Computed values

At the r2SCAN level, Sr2Pd3AlGe4 (strontium palladium aluminum germanide) in P-4m2 shows an occupation n_4p per Ge atom of 3.1 and a mean energy of the filled germanium 4p states measured from the Fermi level of -2.98 eV.
According to r2SCAN+rVV10, K5AgO2S in P4/mmm has an occupation n_3p per S atom of 5.4 and a centroid of the occupied S 3p PDOS (E_VBM = 0) of -0.94 eV.
At the r2SCAN level, intermetallic Zr3Co4Ga2 in C2/m shows an occupation n_4p per Ga atom of 2.6 and a mean energy of the filled gallium 4p states measured from the Fermi level of -3.24 eV.
At the r2SCAN level, TiGeO4 in P21/c shows an occupation n_3d per Ti atom of 1.9, a centroid of the occupied Ti 3d PDOS (E_VBM = 0) of -3.85 eV, an occupation n_4s per Ge atom of 0.6, a centroid of the occupied Ge 4s PDOS (E_VBM = 0) of -8.12 eV, an occupation n_4p per Ge atom of 0.9 and a centroid of the occupied Ge 4p PDOS (E_VBM = 0) of -5.19 eV.
At the r2SCAN level, Sc6SbAs3S2 in C2/m shows an occupation n_4s per As atom of 1.6, a mean energy of the filled arsenic 4s states measured from the Fermi level of -11.49 eV, an occupation n_4p per As atom of 4.1, a mean energy of the filled arsenic 4p states measured from the Fermi level of -3.35 eV, an occupation n_3p per S atom of 4.8 and a mean energy of the filled sulfur 3p states measured from the Fermi level of -5.09 eV.
According to r2SCAN+rVV10, Cs2UAs2S6 in C2/m has an occupation n_5p per Cs atom of 6.0, a centroid of the occupied Cs 5p PDOS (E_VBM = 0) of -7.51 eV, an occupation n_6d per U atom of 2.9, an occupation n_5f per U atom of 2.8, a centroid of the occupied U 5f PDOS (E_VBM = 0) of -1.20 eV and an occupation n_4s per As atom of 1.7.
At the r2SCAN level, Ag2GeO2F2 in C2/m shows an occupation n_4d per Ag atom of 9.9, a centroid of the occupied Ag 4d PDOS (E_VBM = 0) of -1.64 eV, an occupation n_4s per Ge atom of 0.6, a centroid of the occupied Ge 4s PDOS (E_VBM = 0) of -7.98 eV, an occupation n_4p per Ge atom of 0.9 and a centroid of the occupied Ge 4p PDOS (E_VBM = 0) of -5.09 eV.
According to r2SCAN, SrLaCuS3 (strontium lanthanum copper sulfide) in Pnma has an occupation n_5d per La atom of 1.8, an occupation n_4f per La atom of 0.2, a centroid of the occupied La 4f PDOS (E_VBM = 0) of -1.80 eV, an occupation n_3d per Cu atom of 9.7, a centroid of the occupied Cu 3d PDOS (E_VBM = 0) of -1.91 eV and an occupation n_3p per S atom of 5.0.
According to r2SCAN+U, U3F12·H2O in Cm has an occupation n_6d per U atom of 1.1, a centroid of the occupied U 6d PDOS (E_VBM = 0) of -5.70 eV, an occupation n_5f per U atom of 2.5, a centroid of the occupied U 5f PDOS (E_VBM = 0) of -1.12 eV, an occupation n_2p per O atom of 4.9 and a centroid of the occupied O 2p PDOS (E_VBM = 0) of -4.90 eV.
At the r2SCAN+rVV10 level, C18H14N2O in C2/c shows an occupation n_2p per N atom of 3.5 and a centroid of the occupied N 2p PDOS (E_VBM = 0) of -3.76 eV.
According to r2SCAN+rVV10, C13H11N3O2S in P-1 has an occupation n_2p per C atom of 2.9, a centroid of the occupied C 2p PDOS (E_VBM = 0) of -4.44 eV, an occupation n_1s per H atom of 0.7, a centroid of the occupied H 1s PDOS (E_VBM = 0) of -5.31 eV, an occupation n_2p per O atom of 4.8 and a centroid of the occupied O 2p PDOS (E_VBM = 0) of -3.74 eV.
At the r2SCAN level, Zr6CO2 in P-31m shows an occupation n_4d per Zr atom of 2.9, a mean energy of the filled zirconium 4d states measured from the Fermi level of -1.78 eV, an occupation n_2p per C atom of 3.3, a mean energy of the filled carbon 2p states measured from the Fermi level of -3.17 eV, an occupation n_2p per O atom of 4.9 and a mean energy of the filled oxygen 2p states measured from the Fermi level of -6.66 eV.